When Y4BiSb3 (Cmmm) (at 4 GPa) is calculated with r2SCAN, the distance from Sb to its farthest first-shell neighbor is 3.061 Å and the dilatation ΔV/V is -5.604 %.
We ran r2SCAN+D3(BJ)-ATM on the alpha-vanadium pentoxide(100) surface (No. 59) (8.8 Å thin film) (remark: doubtful: the cell isn't fully relaxed) and found that its specific surface energy is 0.88 J/m².
We ran HSE06 on a H–P defect pair (Hᵢ–P_Si) in zinc blende SiGe (No. 216) (ordered alloy phase) (remark: P_Si–H_i(+2) can rearrange into a lower defect) and found that its net spin magnetic moment ms at defect charge +2 is 0 μ_B.
When Fe at the Ni position (Fe_Ni) in lapieite (NiCuSbS₃) (in the growth environment that most promotes this defect) is calculated with r2SCAN with HSE06 band edges (remark: further charges may be stable), the defect formation energy at the valence band maximum (q = +1) is 0.25 eV, the defect formation energy at the valence band maximum (q = 0) is 0.90 eV, the defect formation energy at the valence band maximum (q = -1) is 2.35 eV and the defect formation energy at the valence band maximum (q = -2) is 3.74 eV.
We ran r2SCAN with HSE06 band edges on N at the O position (N_O) in SrBa₃O₄ (No. 65) (Wyckoff position 4h (0.26, 0, 0.5)) and found that its (0/-1) level relative to the valence band maximum is 2.07 eV and its (0/-1) level's depth below the conduction band minimum is 1.33 eV.
We ran r2SCAN+U on V₂MnBaO₈ (No. 12) and found that its b-axis hole effective mass is 1.2 mₑ, its mh* at 8° from [101̄] is 3.8 mₑ and its effective mass of holes in the [101] direction is 14 mₑ.
We ran HSE06 on RbCdSbBr6 (P312) and found that its calculated band-gap energy is 3.69 eV.
When TiP2Se6 (R3) (at 600 K) is calculated with r2SCAN+rVV10, the median vg (heat carriers, highest-κ direction) is 1.7 km/s and the τ_median of heat carriers along the axis of largest κ is 10 ps.
We ran PET-OMat-S (machine-learned potential) on Al₂In₄Sb₃As₃ (No. 115) ((001) in-plane biaxial strain of -1.2%) and found that its atomic volume is 30.4 Å³ per atom.
We ran mBEEF on the PdMgSrSi₂(100) surface (No. 119) (6.3 Å thin film) and found that its N(E) within ~0.2 eV of EF is 0.400 states/eV per atom.
We ran r2SCAN+rVV10 on aluminum nitride (101̄0) [P6₃mc]/silver hexafluoroantimonate (100) [Ia3̄] and found that its ideal work of separation is 1.12 J/m², its shortest interfacial contact distance is 1.94 Å and its interface dipole is 0.53 eV.
When ZrRhCa₂O₆ (No. 14) is calculated with r2SCAN, the mean Ca Bader volume is 11.6 Å³, the mean Rh Bader volume is 10.7 Å³, the mean Zr Bader volume is 9.8 Å³ and the mean O Bader volume is 12.9 Å³.
We ran r2SCAN with spin–orbit coupling on p-type transport in In₂Ca₄N (No. 141) (remark: The undoped crystal's own electrons and holes change the coefficient by 10 μV/K or more up to 10²⁰ per cm³ at 300 K, up to 10²¹ at 600 K and up to 10²¹ at 900 K, and the second set's often at heavier doping and lower temperature too. Those values hang on the overlap, and on giving electrons and holes the same relaxation time. r2SCAN can close a real gap. HSE06 gives these bands no gap) and found that its Seebeck coefficient (1e+18 cm⁻³ doping, 900 K) is 30 μV K⁻¹, its Seebeck coefficient (1e+19 cm⁻³ doping, 900 K) is 30 μV K⁻¹, its Seebeck coefficient (1e+20 cm⁻³ doping, 900 K) is 30 μV K⁻¹ and its Seebeck coefficient (1e+21 cm⁻³ doping, 900 K) is 28 μV K⁻¹.
When Ru₃Zr₂Sc (No. 164) is calculated with r2SCAN, the Fermi-level density of states is 0.28 per eV per atom.
We ran LDA on the Nb₂Zr₂C₃(112̄0) surface (No. 166) (4.8 Å thin film) and found that its vacuum work function is 3.34 eV.
We ran r2SCAN on ZrHf₂Ca₃As₆ (No. 12) and found that its Fermi-level density of states is 0.11 per eV per atom.
We ran r2SCAN+rVV10 on monolayer InSe on Ta(111) (remark: the sheet didn't stay whole) and found that its unrelaxed W_sep is 5.50 J/m², its interlayer spacing at the contact is 1.10 Å, its WF of the contact is 3.85 eV and its vacuum level shift on adding the 2D layer is 1.52 eV.
When CoRbO₂ (No. 122) is calculated with r2SCAN+U shifted to the HSE06 gap, the ordinary refractive index at 589 nm is 2.12 and the refractive index along the c axis at 589 nm is 2.07.
When TaHf₂Ge₆ (No. 21) is calculated with r2SCAN, the incompressibility is 139 GPa.
We ran r2SCAN on KZrF5·H2O (P21/c) and found that its hydrogen 1s occupation number per atom is 0.3, its barycentre of the filled part of the H 1s band referenced to the valence band edge Ev is -5.75 eV, its fluorine 2p occupation number per atom is 5.6 and its barycentre of the filled part of the F 2p band referenced to the valence band edge Ev is -1.61 eV.
We ran r2SCAN with spin–orbit coupling on Co₄ScGe₂ (No. 136) and found that its spin-only magnetisation is 0.78 T.
We ran r2SCAN+rVV10 on CuCr₂As₂ (No. 156) and found that its theoretical density is 6.75 g/cm³, its E_hull (compound itself excluded from the hull) is 43 meV atom⁻¹, its E_coh per atom is 3.84 eV/atom and its density of states at the Fermi level is 0.25 per eV per atom.
When MoTi₃Ge₂ (No. 123) is calculated with PET-MAD-S 1.6 (machine-learned potential), the lowest ω_opt(Γ) (< 0 if imaginary) is 76.85 cm⁻¹.
We ran r2SCAN on GaBiSrO₅ (No. 15) (remark: has imaginary modes) and found that its largest imaginary phonon frequency is -13 cm⁻¹ and its maximum phonon frequency is 729 cm⁻¹.